Simulation summary

When zinc-blende beryllium sulfide (space group F-43m) is calculated with r²SCAN, quasi-harmonic to first order, the α_V/3 at 300 K (r2SCAN) is 6.6 ppm/K, the average linear thermal expansion coefficient from 300 to 1000 K calculated with r2SCAN is 8.9 ppm/K, the average Grüneisen parameter at 300 K (r2SCAN) is 0.91 and the (∂P/∂T)_V at 300 K (r2SCAN) is 1.88 MPa/K.
We ran r²SCAN, quasi-harmonic to first order on LaThP2 (space group R-3m) and found that its α_V/3 at 300 K (r2SCAN) is 7.4 ppm/K, its average linear thermal expansion coefficient from 300 to 1000 K calculated with r2SCAN is 7.8 ppm/K, its average Grüneisen parameter at 300 K (r2SCAN) is 1.40 and its (∂P/∂T)_V at 300 K (r2SCAN) is 2.07 MPa/K.
In experiments on LaS (Fm-3m), the linear thermal expansion coefficient is 11.6 10⁻⁶/K (300 K). We ran r²SCAN, quasi-harmonic to first order on rock-salt lanthanum monosulfide (space group Fm-3m) and found that its α_V/3 at 300 K (r2SCAN) is 9.9 ppm/K, its average linear thermal expansion coefficient from 300 to 1000 K calculated with r2SCAN is 10.6 ppm/K, its average Grüneisen parameter at 300 K (r2SCAN) is 1.59 and its (∂P/∂T)_V at 300 K (r2SCAN) is 2.45 MPa/K.
When BaGeF6 (space group R-3m) is calculated with r²SCAN, quasi-harmonic to first order, the α_V/3 at 300 K (r2SCAN) is 19.8 ppm/K and the average Grüneisen parameter at 300 K (r2SCAN) is 1.39.